Computed values

## Na3W2Mo2O12 (space group P4/mmm)
r2SCAN meta-GGA results
unit cell volume: 228.2 Å³
number of formula units Z: 1

## Cd2InKSe2Te2 (space group Fmm2, No. 42)
DFT (PBEsol) results
unit cell volume (Z = 4): 1057 Å³